Computed values

formula; space group; functional; remark; total spin moment [μB per formula unit]
LaCo6As2; P4/mmm; BLYP; another spin order may be lower; 9.74
Sc31CrAg32; Im-3m; PBEsol; -; 3.62